When Fe$_2$Ir [Cmcm, No. 63] is calculated with r2SCAN, the unit cell volume is 156.5 Å³ and the number of atoms in the cell is 12.

We ran r2SCAN on CsTaO$_3$ [Pbcm, No. 57] and found that its cell volume V (Z = 4) is 418.2 Å³.

When InGa$_2$Al$_2$Sb$_5$ [R3m, No. 160] is calculated with PBEsol, the cell volume (hexagonal axes, 30 atoms) is 901.6 Å³.

When MnNiTiO$_4$ [Imma, No. 74] is calculated with SevenNet-0 (machine-learned potential) (remark: not the ground state), the volume of the unit cell is 316.0 Å³ and the number of formula units Z is 4.

We ran PBE on YTiO$_2$S [P4/mmm, No. 123] and found that its volume of the unit cell (Z = 1) is 73.26 Å³.

When Hf7MoO16 [Fm-3m] is calculated with r2SCAN0, the unit cell volume is 1012 Å³ and the number of formula units Z is 4.

When NaScN2I2 [P4/mbm] is calculated with optB88-vdW, the volume of the unit cell is 353.9 Å³, the number of atoms in the cell is 12 and the volume per atom is 29.50 Å³.

When Zr$_3$NiAuCuAl$_3$ [P$\bar{6}$, No. 174] is calculated with PET-OMat-S (machine-learned potential), the unit cell volume (Z = 1) is 154.7 Å³.

When InGaSeTe [P3m1, No. 156] is calculated with r2SCAN+D4+SOC, the unit cell volume is 242.4 Å³ and the number of atoms in the cell is 8.

We ran r2SCAN+rVV10 on Cd3SnP2S2 [Pmc21] and found that its cell volume (16 atoms) is 401.9 Å³.

When Gd$_2$ThO$_2$S$_3$ [I4mm, No. 107] is calculated with r2SCAN, the cell volume is 322.4 Å³, the number of formula units Z is 2 and the volume per atom is 20.15 Å³.

We ran r2SCAN on V$_2$Ru$_3$ [I4/mmm, No. 139] and found that its cell volume is 136.2 Å³ and its number of atoms in the cell is 10.

We ran PBEsol on ReMoO$_6$ [P4/mmm, No. 123] and found that its unit-cell volume is 107.8 Å³ and its number of atoms in the cell is 8.

When Tl5Sn3 [P4/mmm] is calculated with optB88-vdW, the cell volume V is 248.6 Å³ and the number of atoms in the cell is 8.

When Cs2AgYbBr6 [Fm-3m] is calculated with r2SCAN+rVV10, the volume of the unit cell is 1358 Å³, the number of formula units Z is 4 and the volume per atom is 33.94 Å³.

We ran r2SCAN+rVV10 on RbOH·H$_2$O [Cmc2$_1$, No. 36] and found that its unit cell volume is 273.1 Å³ and its number of atoms in the cell is 24.

We ran LDA on inverse spinel CoGa$_2$O$_4$ [Imma, No. 74] and found that its unit cell volume is 274.7 Å³ and its number of atoms in the cell is 28.

We ran PET-MAD-S 1.6 (machine-learned potential) on InGa$_4$AlNP$_5$ [Cm, No. 8] and found that its volume of the conventional unit cell is 465.7 Å³ and its number of formula units Z is 2.

We ran SevenNet-0 (machine-learned potential) on SrMgF4 [P4/mmm] and found that its unit cell volume is 80.93 Å³ and its number of atoms in the cell is 6.

When LaAlN$_2$ [P2$_1$/c, No. 14] is calculated with r2SCAN, the volume of the conventional unit cell (16 atoms) is 235.7 Å³.

When Zn$_8$Ge$_8$Te$_7$SeO$_{48}$ [P312, No. 149] is calculated with r2SCANh, the cell volume V is 762.5 Å³ and the number of atoms in the cell is 72.

When NaBeB3O6 [Pna21] is calculated with r2SCAN, the unit cell volume (44 atoms) is 473.9 Å³.

When Sr$_3$Mg$_2$Ag$_2$Bi$_4$ [P$\bar{3}$m1, No. 164] is calculated with PET-OMat-S (machine-learned potential), the volume of the unit cell (11 atoms) is 352.1 Å³.

We ran r2SCAN on Er(HSO4)3 [P21/c] and found that its unit-cell volume is 873.2 Å³ and its number of atoms in the cell is 76.